Formula  Symmetry  Functional  Result
Sr$_2$Rh$_3$Ge  R$\bar{3}$m  r2SCAN  unit cell volume (hexagonal axes, Z = 3) 341.8 Å³
Sc$_3$B$_5$N$_8$  Pmm2  rev-vdW-DF2  unit cell volume 158.7 Å³; number of atoms in the cell 16; volume per atom 9.918 Å³
cubic PbF$_2$  -  r2SCAN+rVV10  unit cell volume (12 atoms) 204.6 Å³
CoNi$_2$Si$_6$  P$\bar{3}$m1  PET-OMat-S (machine-learned potential)  unit cell volume 117.5 Å³; number of atoms in the cell 9; volume per atom 13.05 Å³
LuNiGa  P-6m2  r2SCAN  unit cell volume 51.98 Å³; number of atoms in the cell 3
Li$_2$Mg  Cmcm  PBE  unit cell volume (12 atoms) 245.6 Å³; volume per atom 20.47 Å³
Co$_2$ZrGe$_2$  I4/mmm  MACE-MPA-0 (machine-learned potential)  unit cell volume 146.6 Å³; number of atoms in the cell 10
InGaSe2  I222  MACE-MPA-0 (machine-learned potential)  unit cell volume 427.7 Å³; number of formula units Z 4
In$_5$AsSe$_6$  C2  r2SCAN+rVV10  unit cell volume (24 atoms) 694.6 Å³
In$_5$AlSbPAs$_4$  Pm  PET-OMat-S (machine-learned potential)  unit cell volume 348.3 Å³; number of formula units Z 1
ordered Mg$_{0.5}$Zn$_{0.5}$O  C2/m  rigid-ion Morse (force field)  unit cell volume (16 atoms) 148.6 Å³; volume per atom 9.287 Å³
PtCuGa$_4$  P4/mmm  SOGGA  unit cell volume 98.19 Å³; number of formula units Z 1
U$_3$Ni$_3$Bi$_4$  I$\bar{4}$3d  r2SCAN  unit cell volume (40 atoms) 898.4 Å³
Ca$_2$MgPd$_2$  P4/mbm  r2SCAN  unit cell volume 227.6 Å³; number of atoms in the cell 10
Mg$_3$ZnO$_4$  R$\bar{3}$m  PBE+D3(BJ)  unit cell volume (hexagonal axes) 226.7 Å³; number of formula units Z 3
YZn$_3$PAs$_2$  P$\bar{6}$m2  LDA  unit cell volume 171.8 Å³; number of atoms in the cell 7; volume per atom 24.54 Å³
cubic perovskite AlBiO3  Pm-3m  PBEsol  unit cell volume 53.20 Å³; number of atoms in the cell 5
SnWMoTe$_6$  Cm  optB88-vdW  unit cell volume (18 atoms) 515.4 Å³
C6H8N3O5Re  P-1  HSE06+D3(BJ)  unit cell volume 471.5 Å³; number of formula units Z 2
BaAlF5  P212121  r2SCAN  unit cell volume 375.2 Å³; number of atoms in the cell 28
Nb$_5$C$_2$N$_3$  P$\bar{6}$m2  r2SCAN  unit cell volume (10 atoms) 111.1 Å³
SrMgAu  P-62m  r2SCAN  unit cell volume (9 atoms) 238.0 Å³
Ba2Sr(BO3)2  R-3m  r2SCAN  unit cell volume (hexagonal axes, 33 atoms) 494.7 Å³
Fe2Ni2Tl  R-3m  SevenNet-0 (machine-learned potential)  unit cell volume (hexagonal axes, 15 atoms) 208.3 Å³; volume per atom 13.88 Å³
Sc$_2$IrNi$_2$Pt  P$\bar{1}$  r2SCAN  unit cell volume 90.68 Å³; number of formula units Z 1; volume per atom 15.11 Å³
antiperovskite Mn$_3$AlN  Pm$\bar{3}$m  PET-OMat-S (machine-learned potential)  unit cell volume 53.74 Å³; number of formula units Z 1
La$_6$Sc$_2$SO  Fm$\bar{3}$m  LDA  unit cell volume (40 atoms) 1128 Å³
Sc$_2$SbAsO$_6$  Pm  MACE-MPA-0+D3(BJ) (machine-learned potential)  unit cell volume (10 atoms) 148.6 Å³
NiPd2Zn  I4/mmm  r2SCAN  unit cell volume (Z = 2) 107.4 Å³
ordered Cs$_{0.5}$K$_{1.5}$Se  Pn$\bar{3}$m  r2SCAN+rVV10  unit cell volume (12 atoms) 487.3 Å³
HfZrTaNbGe2  C2/c  HSE06  unit cell volume 441.0 Å³; number of formula units Z 4
Sr$_4$ZnTl  P4/mmm  PBEsol  unit cell volume 222.1 Å³; number of formula units Z 1; volume per atom 37.02 Å³